With r2SCAN+U, we obtain for Ba₄NpZr₃O₁₂ in Im-3m, No. 229 an energy above the ground-state hull of 22 meV/atom and a D_calc of 6.70 g/cm^3. With DFT (r2SCAN), we obtain for AgO₂ in P4₂/mnm, No. 136 a cell volume per atom of 11.6 Å^3/atom. Calculations on LaTi₂CoIr in Cmcm, No. 63 with DFT (r2SCAN) yield an average DOS within approximately ±0.4 eV of the Fermi level of 0.857 states/eV per atom, an ω_max(Γ) of the simulation cell of 313.0 cm-1 and an enthalpy of mixing ΔH_mix from the I4/mmm end members LaTi₂Ir₂ and LaTi₂Co₂ of -10.84 meV/atom. With DFT (r2SCAN), we obtain for non-crystalline Fe–B–P (69 at.% Fe, 7 at.% B and 24 at.% P) (remark: a learned potential made the glass) a material density of 6.84 g/cm^3. With r2SCAN+rVV10, we obtain for the hexagonal Ti₂AlC(0001)/CsCl-type TlCl(110) interface a minimum distance across the interface d_min of 2.47 Å and a dipole-induced potential shift at the interface of 0.72 eV. With DFT (r2SCAN), we obtain for 1H-CaAlSi a L* (CIELAB colour) of 70, an a* of -9, a CIELAB yellow-blue coordinate b* of -1 and a C*_ab of 9. With DFT (r2SCAN), we obtain for Ni9GaSi2 in P4/mmm a Fermi-level density of states of 0.61 per eV per atom. With rVV10, we obtain for ordered MgIn₀.₅Ga₀.₅ in P4/mmm, No. 123 a cell volume per atom of 21.8 Å^3/atom. With DFT (r2SCAN), we obtain for URhIn in P-62m a ρλ along the worst axis of 36.4 ×10⁻¹⁶ Ω m². Calculations on Na₂CuCl₄ in C2/m, No. 12 with r2SCAN+U yield an energy above the ground-state hull of 15 meV/atom and a D_calc of 2.51 g/cm^3. Calculations on K₆O₂Se in P-31m, No. 162 with DD-r2SCANH+SOC yield a calculated smallest valence-to-conduction band gap at the same k-point of 3.318 eV. With DFT (r2SCAN), we obtain for Na₆HfO₅ in I4mm, No. 107 a conduction-band density-of-states effective mass of 0.44 m_0, a N_C (300 K) of 7.4e+18 cm⁻³, an energy separation to the next conduction band of 3.12 eV, a m_h* of 4.1 m_0, a density-of-states mass m_d* for holes of 4.0 m_0 and a hole effective density of states (Nv) at 300 K of 2e+20 cm⁻³.